DFT results

formula, space group, method, net moment per formula unit [μB]
FMn3O5, "C2/m, No. 12", r²SCAN+U, 10.00